First-principles data

Sc<sub>3</sub>W<sub>15</sub>Au<sub>2</sub> in P4/mmm was studied in DFT-PBE, where its unit cell volume (Z = 1) equals 339.4 Å³. Within SevenNet-l3i5 (machine-learned potential), CoNiGeSi in Pmc2<sub>1</sub> (remark: doubtful: it relaxed to a cell whose proportions differ from the given one's by over 8%) is found to have a unit cell volume (Z = 2) of 100.8 Å³. Within DFT-r2SCAN, YMgLa2 in Fm-3m is found to have a unit cell volume of 533.2 Å³ and a number of atoms in the cell of 16. Within DFT-PBEsol, Ti<sub>3</sub>Nb<sub>2</sub>Al<sub>3</sub> in P6<sub>3</sub>/mcm is found to have a unit cell volume of 271.1 Å³ and a number of formula units Z of 2. Within DFT (LDA), CsNa<sub>2</sub>NbSe<sub>4</sub> in I-42m is found to have a unit cell volume of 486.7 Å³ and a number of atoms in the cell of 16. Within PET-MAD-S 1.6 (machine-learned potential), MgSnF6 in Fm-3m is found to have a unit cell volume (32 atoms) of 489.5 Å³. SrPb<sub>2</sub>N<sub>2</sub> in P-3m1 was studied in DFT-r2SCAN, where its unit cell volume equals 105.5 Å³ and its number of formula units Z equals 1. Bi<sub>2</sub>S<sub>3</sub> in R-3m was studied in r2SCAN+rVV10, where its unit cell volume (hexagonal axes) equals 393.0 Å³ and its number of atoms in the cell equals 15. SrCd2Sb2 in P-3m1 was studied in r2SCAN+rVV10, where its unit cell volume equals 151.1 Å³ and its number of formula units Z equals 1. Within MACE-MPA-0 (machine-learned potential), MoAu<sub>3</sub>Te<sub>4</sub> in P-43m is found to have a unit cell volume of 247.4 Å³, a number of atoms in the cell of 8 and a volume per atom of 30.92 Å³. KH<sub>3</sub>N<sub>3</sub>C<sub>3</sub>O<sub>3</sub>Cl in R3m was studied in DFT-r2SCAN, where its unit cell volume (hexagonal axes, Z = 3) equals 672.7 Å³. Within MACE-MPA-0 (machine-learned potential), HfS<sub>2</sub>O<sub>6</sub> in Pa-3 is found to have a unit cell volume of 597.9 Å³ and a number of atoms in the cell of 36.